formula  space group  system  method  remark  surface energy γ [J m⁻²]  experiment
SrGe₇N₁₀  Pc, #7  (010) surface  DFT-r2SCAN  -  1.50  -
Sr8P5F  P1  (1-11) surface  r²SCAN+rVV10  may be polar  0.79  -
Li₅MgIn₂ intermetallic  R-3m, #166  (11-20) surface  DFT-r2SCAN  -  0.70  -
In₂BiSb (indium bismuth antimonide)  I-42d, #122  (101) surface  r²SCAN+rVV10  -  0.58  -
LaIrO₃ (lanthanum iridium oxide)  Pnma, #62  (001) surface, 2 O termination above O  DFT-r2SCAN  -  1.60  -
Sc₃PtGa₂Al₃ intermetallic  P-62m, #189  (10-10) surface, 17.3 Å film  HSE12  doubtful: it includes the strain energy of another functional's geometry  1.83  -
Y₆Rh₅Ga intermetallic  Immm, #71  (001) surface, 21.7 Å film  rev-vdW-DF2  doubtful: it includes the strain energy of another functional's geometry  1.41  -
Ca₂ScRuO₆ (calcium scandium ruthenium oxide)  P2₁/c, #14  (10-1) surface, O termination above O and O  DFT-r2SCAN  -  1.47  -
Na₃InBi₂ intermetallic  P2₁/c, #14  (010) surface  r²SCAN+rVV10  -  0.46  -
LiBaP (lithium barium phosphide)  P6₃/mmc, #194  (11-20) surface, 4.5 Å film  DFT-r2SCAN  -  0.58  -
lithium cesium chromate (CsLiCrO₄)  P2₁/c, #14  (010) surface, no spin  DFT-r2SCAN  -  0.30  -
YZn₁₁Al intermetallic  C2/m, #12  (110) surface  DFT-r2SCAN  -  1.00  -
KScSe₂ (potassium scandium selenide)  R3m, #160  (11-20) surface, 17.7 Å film  DFT-PBEsol  -  0.53  -
Ba₂NiZn intermetallic  P6₃/mmc, #194  (0001) surface, no spin  r²SCAN+rVV10  -  0.30  -
SiSF₈  P-4, #81  (211) surface  r²SCAN+rVV10  -  0.08  -
LaCu intermetallic  Pnma, #62  (001) surface  r²SCAN+rVV10  -  1.22  -
SnHgCu₂Te₂Se₂  C2, #5  (001) surface  r²SCAN+rVV10  -  0.47  -
4H-gallium(III) arsenide  -  (10-10) surface  r²SCAN+rVV10  -  0.93  GaAs (zinc-blende, F-43m): surface energy = 0.86 J/m² ((110) face)
TlTi₅Se₈ (thallium titanium selenide)  C2/m, #12  (100) surface, Se termination above Ti  DFT-r2SCAN  -  0.67  -
D023 hafnium trialuminide  -  (001) surface  DFT-r2SCAN  -  1.75  -
A15 IrTi₃  Pm-3n, #223  (221) surface  DFT-r2SCAN  -  2.22  -
Rh₅BeAl₄ intermetallic  P4/mmm, #123  (110) surface  DFT-r2SCAN  -  2.22  -
V₂MnSi₆ (vanadium manganese silicide)  C222, #21  (201) surface  DFT-r2SCAN  -  1.91  -
W₇Nb₂C₈O₂  R3m, #160  (10-11) surface  DFT-r2SCAN  -  3.12  -
Na2InAlGe4  Cc  (101) surface  r²SCAN+rVV10  may be polar  0.83  -
NbTaCN  P3m1, #156  (11-20) surface, 4.5 Å film  DFT-r2SCAN  -  2.99  -
RbCuFCl2  I4/mcm  (100) surface, 14.6 Å film  DFT-HSE06  doubtful: it includes the strain energy of another functional's geometry  0.16  -
ScOsGe (scandium osmium germanide)  P-62m, #189  (11-21) surface  DFT-r2SCAN  -  1.90  -
C₃AsN₃F₈  C2/c, #15  (11-1) surface  r²SCAN+rVV10  -  0.11  -
Ba₄RbSb₃O  I4/mcm, #140  (100) surface  r²SCAN+rVV10  -  0.45  -
LaPt₄CuGa₂ intermetallic  R-3m, #166  (11-20) surface, 4.2 Å film  rev-vdW-DF2  doubtful: it includes the strain energy of another functional's geometry  1.45  -
ordered TlBr₀.₈I₀.₂  I4/mmm, #139  (110) surface, 10.0 Å film  DFT-PBEsol  -  0.08  -